r²SCAN run on rubidium silver bismuth fluoride RbAgBiF₅ (C2/c) finished: computed band gap = 3.37 eV